Calculated properties

| Crystal | Symmetry | Theory | Result |
|---|---|---|---|
| SnGeMoSiO6 | R3 | rVV10 | volume of the unit cell (hexagonal axes, Z = 3) 432.8 Å³; volume per atom 14.43 Å³ |
| ordered Hf₀.₅Ti₀.₅S₂ | P2₁/m | PBE | unit-cell volume (12 atoms) 225.8 Å³ |
| Hf₂LuO₈Ta | P1 | r²SCAN | conventional cell volume (12 atoms) 134.3 Å³ |
| Al₄FeGe₂Y₂ | I4/mmm | r²SCAN | conventional cell volume 333.9 Å³; number of formula units Z 2 |
| ordered Sc₀.₈₇₅Ga₀.₁₂₅N | P4/mmm | PET-OMAD-S (machine-learned potential) | unit cell volume 175.4 Å³; number of atoms in the cell 16 |
| C₈H₂₀Cu₂I₂N₄S₄ | P-1 | PET-OMat-S+D3(BJ) (machine-learned potential) | unit cell volume 472.6 Å³; number of formula units Z 1 |
| C₂HoLiN₄ | C2/m | r²SCAN | conventional cell volume (32 atoms) 438.1 Å³; volume per atom 13.69 Å³ |
| Cu₂MgS₂Se₂Si | Fmm2 | HSE06 | cell volume V (32 atoms) 655.7 Å³ |